Within PET-OMat-S (machine-learned potential), KCaCO3F (No. 187) is found to have a volume of the unit cell (Z = 1) of 104.0 Å³.
Within HSE06+D3, Lu2Br2Cl (No. 12) is found to have a volume of the unit cell (20 atoms) of 510.8 Å³.
potassium magnesium tungsten nitride (K4MgWN4) (No. 23) was studied in r2SCAN meta-GGA, where its volume of the unit cell equals 372.6 Å³ and its number of atoms in the cell equals 20.
Within r²SCAN+rVV10, Bi2Th5S13 (R-3m) is found to have a volume of the unit cell (hexagonal axes, 60 atoms) of 1739 Å³.
cesium scandium indium oxide (Cs2ScInO4) (No. 10) was studied in DFT (PBEsol), where its volume of the unit cell (8 atoms) equals 130.5 Å³ and its volume per atom equals 16.31 Å³.
Within r2SCAN meta-GGA, Cs2AgAuS2 (P-6m2) is found to have a volume of the unit cell (Z = 1) of 176.3 Å³.
wurtzite HgTe (No. 186) was studied in DFT (PBEsol), where its volume of the unit cell equals 138.1 Å³ and its number of atoms in the cell equals 4.
intermetallic Pd2Al3 (No. 194) was studied in DFT (PBEsol), where its volume of the unit cell (10 atoms) equals 168.0 Å³ and its volume per atom equals 16.80 Å³.
wurtzite GaN was studied in HSE06 hybrid DFT, where its volume of the unit cell equals 45.48 Å³, its number of formula units Z equals 2 and its volume per atom equals 11.37 Å³.
Within SevenNet-l3i5 (machine-learned potential), cesium rubidium cadmium fluoride (CsRb2CdF5) (No. 71) is found to have a volume of the unit cell (18 atoms) of 397.8 Å³ and a volume per atom of 22.10 Å³.
B2 TiCo was studied in MACE-MPA-0 (machine-learned potential), where its volume of the unit cell (2 atoms) equals 26.54 Å³ and its volume per atom equals 13.27 Å³.
Within DFT (PBEsol), D022 VNi3 (No. 139) is found to have a volume of the unit cell of 86.09 Å³ and a number of atoms in the cell of 8.
ruthenium molybdenum nitride (RuMoN2) (No. 156) was studied in DFT (PBE), where its volume of the unit cell equals 82.32 Å³ and its number of formula units Z equals 2.
Within DFT (PBE), titanium niobium mercury carbide (Ti2NbHgC) (No. 123) is found to have a volume of the unit cell of 77.65 Å³, a number of formula units Z of 1 and a volume per atom of 15.53 Å³.
Within r²SCAN+rVV10, Mg4SbTe2I (No. 121) is found to have a volume of the unit cell of 550.4 Å³, a number of atoms in the cell of 16 and a volume per atom of 34.40 Å³.
CrSbO4 (No. 65) was studied in r²SCAN+U, where its volume of the unit cell (Z = 2) equals 129.6 Å³.
TiTaSiGe (No. 47) was studied in DFT (PBEsol), where its volume of the unit cell (8 atoms) equals 123.3 Å³.
Within r²SCAN+rVV10, Pr3SbSe3 (No. 161) is found to have a volume of the unit cell (hexagonal axes) of 1140 Å³ and a number of formula units Z of 6.
Within r²SCAN+rVV10, cesium potassium gold antimonide (Cs3K2AuSb2) (No. 194) is found to have a volume of the unit cell of 704.6 Å³, a number of formula units Z of 2 and a volume per atom of 44.04 Å³.
Cs3Cu3As2 (R-3m) was studied in DFT (PBEsol), where its volume of the unit cell (hexagonal axes, Z = 3) equals 692.9 Å³.
Within SevenNet-0 (machine-learned potential), HfTiSnSiO8 (No. 119) is found to have a volume of the unit cell of 279.3 Å³ and a number of atoms in the cell of 24.
NaWO3(OH)·H2O (P21) was studied in r²SCAN+rVV10, where its volume of the unit cell equals 195.8 Å³ and its number of formula units Z equals 2.
hafnium molybdenum nitride (HfMoN2) (No. 129) was studied in DFT (PBE), where its volume of the unit cell equals 87.30 Å³, its number of formula units Z equals 2 and its volume per atom equals 10.91 Å³.
Within HSE06 hybrid DFT, LaSeH (P-6m2) is found to have a volume of the unit cell of 59.07 Å³, a number of formula units Z of 1 and a volume per atom of 19.69 Å³.
TlSrLaCuO5 (No. 39) was studied in r2SCAN meta-GGA, where its volume of the unit cell equals 505.1 Å³ and its number of atoms in the cell equals 36.
Within PET-MAD-S 1.6 (machine-learned potential), Cu2ZnGeSe3Te (No. 8) is found to have a volume of the unit cell of 369.8 Å³ and a number of formula units Z of 2.
Within DFT (PBEsol), indium telluride (In3Te) (No. 44) is found to have a volume of the unit cell (Z = 2) of 223.8 Å³ and a volume per atom of 27.97 Å³.
InAl3N2P2 (Cm) was studied in r2SCAN meta-GGA, where its volume of the unit cell equals 254.3 Å³, its number of atoms in the cell equals 16 and its volume per atom equals 15.89 Å³.
hafnium titanium sulfide (HfTi7S8) (No. 187) was studied in PET-MAD-S 1.6 (machine-learned potential), where its volume of the unit cell (16 atoms) equals 243.7 Å³ and its volume per atom equals 15.23 Å³.
Al3PAs2 (No. 44) was studied in PET-OMAD-S (machine-learned potential), where its volume of the unit cell (Z = 2) equals 264.4 Å³.
lithium molybdenum oxide (Li2MoO4) (No. 227) was studied in SevenNet-l3i5 (machine-learned potential), where its volume of the unit cell (56 atoms) equals 628.6 Å³ and its volume per atom equals 11.22 Å³.
Within r²SCAN+rVV10, yttrium iridium germanide (YIr2Ge2) (No. 129) is found to have a volume of the unit cell of 175.7 Å³, a number of formula units Z of 2 and a volume per atom of 17.57 Å³.